Sc3Zn (space group Pm-3m, No. 221) | PET-OMat-S (machine-learned potential) | volume of the unit cell 85.76 Å³ | number of formula units Z 1
Ba4Se3Cl (space group I4/mmm, No. 139) | r2SCAN+rVV10 | volume of the unit cell (Z = 2) 555.8 Å³